Calculated properties

| compound | space group | theory | result |
|---|---|---|---|
| InGaScAlSe6 | No. 146 | SevenNet-0 (machine-learned potential) | unit cell volume (hexagonal axes, Z = 3) 709.9 Å³ |
| FeSi2P3 | Imm2 | DFT-PBEsol | volume of the conventional unit cell (12 atoms) 206.6 Å³ |
| Au3Mo2F20 | No. 83 | r2SCAN+U | volume of the conventional unit cell (Z = 1) 602.5 Å³ |
| MnFe5Co2 | No. 139 | PET-OMat-S (machine-learned potential) | volume of the unit cell 182.1 Å³; number of atoms in the cell 16 |
| TlMgBiI6 | No. 149 | MACE-MPA-0 (machine-learned potential) | unit cell volume 418.0 Å³; number of atoms in the cell 9 |
| Cs2PbClI3 | No. 71 | DFT-PBEsol | unit cell volume 667.6 Å³; number of atoms in the cell 14 |
| VMnGa | No. 107 | SCAN+rVV10 | unit-cell volume 73.92 Å³; number of atoms in the cell 6; volume per atom 12.32 Å³ |
| Y4MgRh3O12 | No. 2 | DFT (r2SCAN) | unit cell volume (Z = 1) 227.2 Å³; volume per atom 11.36 Å³ |